Calculated properties

| Formula | Space group | Functional | Result |
|---|---|---|---|
| Mn₂Eu₇S₁₀ | R-3m, No. 166 | DFT (PBE) | cell volume (hexagonal axes, 57 atoms) 1446 Å³ |
| Sr2BiVO6 | I4mm | PBE+U | volume of the conventional unit cell (Z = 2) 323.4 Å³; volume per atom 16.17 Å³ |
| PbCu₃ | Pmmn, No. 59 | DFT (PBEsol) | cell volume V 122.4 Å³; number of formula units Z 2; volume per atom 15.30 Å³ |
| full-Heusler TiFe₂Ge | Fm-3m, No. 225 | r2SCAN meta-GGA | unit-cell volume 188.6 Å³; number of atoms in the cell 16 |
| AlBePd₂ | P4/mmm, No. 123 | r2SCAN meta-GGA | conventional cell volume 50.92 Å³; number of atoms in the cell 4 |
| Nb₂CSi | Imm2, No. 44 | vdW-DF2 | unit-cell volume 112.2 Å³; number of formula units Z 2; volume per atom 14.03 Å³ |
| MoCo₅Si₄ | P4/mmm, No. 123 | DFT (PBEsol) | cell volume 108.0 Å³; number of formula units Z 1 |
| K₂S₃ | Cmc2₁, No. 36 | r2SCAN meta-GGA | volume of the unit cell (20 atoms) 545.0 Å³ |
| AlGaBe₂As₂Te₂ | Pm, No. 6 | r2SCAN+rVV10 | unit cell volume 180.2 Å³; number of formula units Z 1 |
| Ta₄ScHf | F-43m, No. 216 | PET-OMat-S (machine-learned potential) | unit cell volume 487.8 Å³; number of atoms in the cell 24 |
| Pd₂KBr₅ | C2/c, No. 15 | r2SCAN+rVV10 | volume of the unit cell (32 atoms) 898.9 Å³; volume per atom 28.09 Å³ |
| BaS₂ | C2/c, No. 15 | PET-OMAD-S+D3(BJ) (machine-learned potential) | unit cell volume 326.7 Å³; number of atoms in the cell 12 |
| VO | Pmmn, No. 59 | r2SCAN+U | cell volume V (4 atoms) 40.04 Å³; volume per atom 10.01 Å³ |
| BiKO₂ | C2/c, No. 15 | r2SCAN+D3(BJ) | volume of the unit cell (16 atoms) 295.9 Å³; volume per atom 18.49 Å³ |
| CaRu2P2 | Fmmm | r2SCAN-L | volume of the unit cell 326.7 Å³; number of formula units Z 4; volume per atom 16.33 Å³ |
| Sb₂AlNAs₂ | P3m1, No. 156 | HSE06 hybrid DFT | unit cell volume (Z = 1) 145.7 Å³ |
| Al₃Sc₃N₂O₆ | C2/m, No. 12 | r2SCAN meta-GGA | cell volume (28 atoms) 301.2 Å³ |
| In6P2Sb3As | Pmm2 | r2SCAN meta-GGA | cell volume 369.1 Å³; number of formula units Z 1 |
| ordered HgS₀.₅Se₀.₅ | P3m1, No. 156 | PET-OMat-S (machine-learned potential) | cell volume V 115.7 Å³; number of atoms in the cell 4 |
| AlZn₄Cu | P3m1, No. 156 | r2SCAN meta-GGA | cell volume 83.40 Å³; number of formula units Z 1 |
| Li₂B | R-3m, No. 166 | r2SCAN+D3(BJ) | unit-cell volume (hexagonal axes) 252.0 Å³; number of formula units Z 6; volume per atom 14.00 Å³ |
| Hg₃PbTe₄ | R3m, No. 160 | r2SCAN meta-GGA | unit cell volume (hexagonal axes, 24 atoms) 920.9 Å³ |
| CrFeLaO₄ | R3m, No. 160 | DFT (PBE) | cell volume V (hexagonal axes) 292.2 Å³; number of formula units Z 3; volume per atom 13.91 Å³ |
| AlTlSeTe | R3m, No. 160 | PBE+D3(BJ) | cell volume (hexagonal axes) 354.9 Å³; number of formula units Z 3 |
| V₄Cs₂O₁₁ | C2, No. 5 | r2SCAN+rVV10 | volume of the unit cell 506.6 Å³; number of atoms in the cell 34 |
| Hg2Zn3Se4Te | R3m | Stillinger-Weber (force field) | unit cell volume (hexagonal axes, 30 atoms) 778.2 Å³; volume per atom 25.94 Å³ |
| BeMg₃H₄F₄ | C2, No. 5 | PET-MAD-S 1.6 (machine-learned potential) | unit cell volume 408.8 Å³; number of formula units Z 2 |
| NbTe₂H | R3m, No. 160 | vdW-DF | unit cell volume (hexagonal axes, Z = 3) 275.1 Å³ |
| Rh₉CrV₂ | P4/mmm, No. 123 | r2SCAN meta-GGA | volume of the conventional unit cell (12 atoms) 161.8 Å³ |
| Hf₂La₂O₅Te₂ | I4/mmm, No. 139 | r2SCAN+rVV10 | conventional cell volume 447.7 Å³; number of formula units Z 2 |
| YSI | R3m, No. 160 | HSE06+D3 | volume of the conventional unit cell (hexagonal axes) 275.4 Å³; number of formula units Z 3 |
| NbTa₃As₄O₄ | P1, No. 1 | MACE-MPA-0 (machine-learned potential) | unit cell volume (12 atoms) 192.1 Å³ |